Calculated properties

formula  symmetry  method  result
rock-salt LaTe  -  PET-OMAD-S (machine-learned potential)  unit-cell volume 260.9 Å³; number of formula units Z 4
Zr4Ag4Si3Ge5  I4mm  PBEsol  unit-cell volume 550.4 Å³; number of atoms in the cell 32
La3In2  Immm  r2SCAN  unit-cell volume 323.3 Å³; number of formula units Z 2; volume per atom 32.33 Å³
Li10Co(AsO4)4  Pm  r2SCAN+U  unit-cell volume 337.6 Å³; number of atoms in the cell 31
MgCd2S3  P6_3mc  PBEsol  unit-cell volume 287.4 Å³; number of atoms in the cell 12
HfMoSn2S8  C2/m  PBEsol  unit-cell volume 536.1 Å³; number of atoms in the cell 24; volume per atom 22.34 Å³
Ta3Nb2WC6  P-62m  PBEsol  unit-cell volume (12 atoms) 133.5 Å³; volume per atom 11.13 Å³
MgCu2Au  Pmmn  r2SCAN  unit-cell volume (8 atoms) 115.2 Å³; volume per atom 14.40 Å³
KNaLaNbO5  P4/nmm  SevenNet-l3i5+D3(BJ) (machine-learned potential)  unit-cell volume 279.3 Å³; number of atoms in the cell 18; volume per atom 15.52 Å³
HgSO4  F-43m  PBE  unit-cell volume 615.3 Å³; number of atoms in the cell 24; volume per atom 25.64 Å³
Pd2Co3NiSn8  P1  PBEsol  unit-cell volume 255.5 Å³; number of formula units Z 1
Mo2CoRh5  Amm2  PBEsol  unit-cell volume 214.5 Å³; number of formula units Z 2; volume per atom 13.41 Å³
BaThP2  R-3m  HSE06  unit-cell volume (hexagonal axes) 356.0 Å³; number of formula units Z 3; volume per atom 29.67 Å³
MgCd3O4  Amm2  r2SCAN  unit-cell volume 253.8 Å³; number of formula units Z 2; volume per atom 15.86 Å³
Ba2ZnSi3  P-6m2  r2SCAN+rVV10  unit-cell volume (Z = 1) 154.6 Å³
double perovskite Ca2FeMoO6  -  r2SCAN+U  unit-cell volume 233.6 Å³; number of formula units Z 2
Ti3Hg2C2  R-3m  r2SCAN  unit-cell volume (hexagonal axes, 21 atoms) 302.4 Å³
Ga4NP2Sb  P3m1  r2SCAN+D3(BJ)-ATM  unit-cell volume (Z = 1) 157.1 Å³; volume per atom 19.64 Å³
Co3PdNi4  Pmm2  r2SCAN  unit-cell volume 89.74 Å³; number of atoms in the cell 8
Mo4InS8  F-43m  MACE-MPA-0 (machine-learned potential)  unit-cell volume (Z = 4) 986.2 Å³
ThMgCd4  P6/mmm  r2SCAN  unit-cell volume (6 atoms) 143.7 Å³
CdZn2Te3  Cmc21  PET-OMat-S (machine-learned potential)  unit-cell volume 759.6 Å³; number of formula units Z 4; volume per atom 31.65 Å³
As4TeSe2  Cm  r2SCAN+rVV10  unit-cell volume 351.5 Å³; number of atoms in the cell 14
Y2Co15Zn2  R-3m  r2SCAN  unit-cell volume (hexagonal axes, Z = 3) 738.1 Å³